{"formula": "InTaO4", "sg": "P21212", "xc": "DFT (PBEsol)", "cell volume V (12 atoms) [Å³]": 145.8, "volume per atom [Å³]": 12.15}